r2SCAN+rVV10 run on C₂₂H₂₂N₄ [P-1, #2] finished: average atomic basin volume of carbon from Bader analysis = 9.9 Å^3, average atomic basin volume of hydrogen from Bader analysis = 6.2 Å^3, average atomic basin volume of nitrogen from Bader analysis = 15.3 Å^3
r2SCAN meta-GGA run on SrPd₂Ag₂Al [Cmmm, #65] finished: unscreened plasma frequency = 5.56 eV, √⟨v_F²⟩ = 7.56 ×10⁵ m/s, ρλ = 13.0 ×10⁻¹⁶ Ω m², smallest principal plasma frequency = 4.48 eV, maximum plasma energy ħω_p = 6.24 eV, resistivity–mean free path product along the best axis = 10.8 ×10⁻¹⁶ Ω m²
HSE06 hybrid DFT run on Ba₂Sn₀.₃₈₉Zr₀.₆₁₁O₄ [I4/mmm, #139], randomly substituted solid solution finished: band gap to the lowest conduction state at the zone centre (Γ) = 5.29 eV
PET-OMat-S (machine-learned potential) run on Mg₃Hg₄Se₂Te₅ [R3m, #160], under uniaxial strain of +0.8% in the [0001] direction finished: volume per atom = 33.8 Å³/atom